DFT results

## OsTa2V3 (10-13) [P63/mmc]
r2SCAN meta-GGA results
surface energy γ: 3.24 J m⁻²

## CuIn2LaNi [P4/nmm]
r2SCAN meta-GGA results
average Bader charge of La: 1.53 e
average Bader charge of Ni: -0.71 e
average Bader charge of Cu: -0.49 e
average Bader charge of In: -0.16 e

## C9H16CuN2O7 [P-1]
r2SCAN+rVV10 shifted to the HSE06 gap results
real part of the refractive index at 589 nm with the electric field 37° off the a axis: 1.47
589 nm refractive index along an indicatrix axis inclined at 44° to b: 1.67
n(589 nm) at 55° from c: 1.71

## Ag2HgSSe3Sn [Cm]
DFT (PBEsol) results
E_f: -0.22 eV/atom